First-principles data

RbClF2 (space group R-3m)
functional: r2SCAN+rVV10
conventional cell volume (hexagonal axes, Z = 3): 299.0 Å³

wurtzite MgO (space group P63mc)
functional: MACE-MPA-0+D3(BJ) (machine-learned potential)
volume of the conventional unit cell: 47.19 Å³
number of formula units Z: 2
volume per atom: 11.80 Å³

C1 Ni3 U5 (space group Ama2)
functional: DFT-r2SCAN
cell volume (Z = 4): 655.2 Å³

Mo3 Ta5 (space group P4/mmm)
functional: DFT-r2SCAN
volume of the unit cell: 135.8 Å³
number of formula units Z: 1
volume per atom: 16.97 Å³

Ba1 Si1 Sr1 (space group P42/mmc)
functional: DFT-PBEsol
unit cell volume: 229.6 Å³
number of atoms in the cell: 6
volume per atom: 38.27 Å³

NCl (space group P-1)
functional: rev-vdW-DF2
volume of the unit cell (Z = 2): 94.26 Å³

Co1 Fe1 Ni6 (space group Cmcm)
functional: DFT-r2SCAN
unit-cell volume: 343.4 Å³
number of formula units Z: 4

hexagonal sodium bismuthide (space group P63/mmc)
functional: DFT-PBE
unit cell volume (8 atoms): 240.7 Å³

BeCd3S4 (space group I-42m)
functional: DFT-r2SCAN
cell volume V (16 atoms): 352.8 Å³
volume per atom: 22.05 Å³

CuScO2 (space group P-6m2)
functional: DFT (LDA)
cell volume V: 46.66 Å³
number of formula units Z: 1

BaSrBiI (space group R3m)
functional: DFT-PBEsol
cell volume V (hexagonal axes, 12 atoms): 504.7 Å³

C10H7F2N3O (space group P-1)
functional: rVV10
unit cell volume: 456.0 Å³
number of atoms in the cell: 46

Cl1 Mg2 P1 (space group R3m)
functional: DFT-PBE
unit cell volume (hexagonal axes): 312.1 Å³
number of formula units Z: 3

As1 Ga4 N1 P2 (space group R3m)
functional: PET-OMat-S (machine-learned potential)
unit cell volume (hexagonal axes): 461.5 Å³
number of formula units Z: 3

Mn13 Na10 P12 (space group Pmm2)
functional: DFT-r2SCAN
conventional cell volume (35 atoms): 658.7 Å³
volume per atom: 18.82 Å³

Al1 As2 Ni7 Sn2 (space group I4/mmm)
functional: DFT-r2SCAN
unit-cell volume (24 atoms): 361.7 Å³
volume per atom: 15.07 Å³